Calculated properties

monoclinic BaN₂ (space group No. 15) by r²SCAN => net magnetic moment μ 0.00 Bohr magnetons per atom
rhombohedral PbPuCl₆ (space group No. 148) by r2SCAN+rVV10 => net magnetic moment μ 0.50 Bohr magnetons per atom
cubic La₃ScO (space group No. 221) by r2SCAN+rVV10 => net magnetic moment μ 0.00 Bohr magnetons per atom
(100) tetragonal PdNiAu₆ surface (space group No. 139), 4.0 Å thin film by HSE => net magnetic moment μ 0.13 Bohr magnetons per atom